First-principles data

| Formula | Space group | Theory | Remark | Result |
|---|---|---|---|---|
| BaAg3Sb2 | C2/m | PET-OMAD-S (machine-learned potential) | - | volume of the unit cell 597.6 Å³; number of formula units Z 4 |
| Li7MgCd4AlGe3O16 | P1 | HSEsol | - | cell volume V (Z = 1) 366.1 Å³; volume per atom 11.44 Å³ |
| K7Ti7SbTe13 | P1 | r2SCAN | - | unit cell volume 856.2 Å³; number of formula units Z 1; volume per atom 30.58 Å³ |
| BaSrGeTe5 | P1 | PBEsol | - | unit cell volume 276.0 Å³; number of formula units Z 1 |
| Ca4SeO3 | Pm-3m | PBEsol | - | unit cell volume (8 atoms) 137.1 Å³ |
| LiNb8O10 | Pmmm | r2SCAN | - | cell volume 223.4 Å³; number of atoms in the cell 19 |
| FeNiB | Ima2 | PBE | - | volume of the unit cell 108.3 Å³; number of formula units Z 4 |
| L10 MnPd | P4/mmm | PBE | - | unit cell volume (2 atoms) 29.53 Å³; volume per atom 14.77 Å³ |
| Ba2NiSeO6 | Fm-3m | HSE06 | not the ground state | volume of the conventional unit cell (40 atoms) 498.1 Å³ |
| WMoO4 | Cmmm | r²SCAN+U | - | conventional cell volume (12 atoms) 141.4 Å³ |
| Y2Sc2AlN5 | R3m | MACE-MPA-0 (machine-learned potential) | - | cell volume (hexagonal axes) 365.8 Å³; number of atoms in the cell 30; volume per atom 12.19 Å³ |
| Ti7InN2 | Fm-3m | AM05 | - | unit cell volume (Z = 4) 567.0 Å³ |